Calculated properties

With r2SCAN+rVV10, we obtain for Ba2Se3Y [C2/m, monoclinic] a bulk resistivity times mean free path along the axis where the product is largest of 34.0 ×10⁻¹⁶ Ω m².
Calculations on Ga4Ir3Ru [I4/mmm, tetragonal] with r2SCAN yield a DOS at the Fermi level of 0.17 per eV per atom.
Calculations on FeNbPt2 [P4/mmm, tetragonal] with PBEsol yield a C12 of 209.3 GPa, a C13 of 180.1 GPa, a C33 of 435.5 GPa, a C44 of 167.3 GPa, a largest atomic spin magnetic moment of 1.383 μ_B and an isotropic Poisson ratio (VRH) of 0.263.
Calculations on AgHfSc2 [P4/mmm, tetragonal] with r2SCAN yield a real part of the dielectric function at 633 nm of -7.2 and an imaginary part of the dielectric function at 633 nm of 18.
With r2SCAN+U, we obtain for Co4MgO8 [C2, monoclinic] a maximum spin moment within an atomic sphere of 1.04 μ_B and a relative energy of the lowest-lying non-altermagnetic spin structure (lowest altermagnet taken as zero) of -2.3 meV per magnetic atom.
Calculations on Ca2H4Ni [C2/c, monoclinic] with r2SCAN yield a splitting of the top two valence bands of 0.00 eV.
With r2SCAN, we obtain for Bi2Li3S6Sc [C2/m, monoclinic] an E above hull of 15 meV/atom, an energy of cohesion of 3.81 eV atom⁻¹, a ρ_calc of 4.58 g/cc and an E_form (SOC) of -1.164 eV atom⁻¹.
With HSE06+SOC, we obtain for n-type conduction in Bi2O6W [Cmc21, orthorhombic] a thermopower S with 1e+18 carriers/cm³ at 300 K of -532 μV K⁻¹, a thermopower S with 1e+19 carriers/cm³ at 300 K of -334 μV K⁻¹, a thermopower S with 1e+20 carriers/cm³ at 300 K of -140 μV K⁻¹ and a thermopower S with 1e+21 carriers/cm³ at 300 K of -30 μV K⁻¹.
With r2SCAN+rVV10, we obtain for Ca5In2Sb6 [Pbam, orthorhombic] a max. phonon frequency of 224 cm^-1, a zone-center wavenumber νLO of the highest longitudinal mode of 223 cm^-1, a mean phonon frequency of 123 cm^-1, a Debye temperature θD from the average phonon frequency of 236 K, a largest phonon band gap of 0 cm^-1 and a zero-point vibrational energy of 22.8 meV/atom.
Calculations on Ba3Er4O9 [R32, rhombohedral] with r2SCAN yield an electronic contribution to the dielectric constant of 3.92, an index of refraction (n) of 1.98, a birefringence of 0.032, a reflectivity below the band gap of 0.108, an αel of 31.2 Å³ per formula unit and an ωLO,max of 686 cm^-1.
Calculations on AgRhS2 [P3m1] with r2SCAN yield a shortest Rh–S bond length of 2.34 angstrom and a shortest Ag–S bond length of 2.43 angstrom.
Calculations on Cu2Ga3La [P6/mmm, hexagonal] (biaxially strained by -1.6% in the (10-10) plane) with PBEsol yield a mean density of states in a window of roughly ±0.2 eV centred on EF of 0.315 states/eV per atom and an average in-plane stress (tensile positive) of -2.876 GPa.
Calculations on AgGaSeS [Cc] with r2SCAN yield an electronic contribution to the dielectric constant of 6.93, a phonon contribution to the static permittivity of 2.93, an index of refraction (n) of 2.63, a birefringence of 0.081, a reflectivity below the band gap of 0.202 and an αel of 14.6 Å³ per formula unit.
Calculations on Rb4Sc3Se8U [R-3m, rhombohedral] with r2SCAN+rVV10 yield a transport spin polarisation of 98 %.
With r2SCAN, we obtain for AuRu5Y6 [Immm, orthorhombic] an average QTAIM charge of Y of 1.54 e, an average QTAIM charge of Ru of -1.54 e and an average QTAIM charge of Au of -1.54 e.
With r2SCAN, we obtain for Ba2PdZn6Ga [R-3m] a barium electric field gradient (Vzz) of -8.83 ×10²¹ V/m², a (Vxx − Vyy)/Vzz at the Ba site of 0.00, an abs(CQ) for Ba of 50.4 MHz, a highest Ba NQR frequency of 25.2 MHz, a palladium electric field gradient (Vzz) of 1.57 ×10²¹ V/m² and a (Vxx − Vyy)/Vzz at the Pd site of 0.00.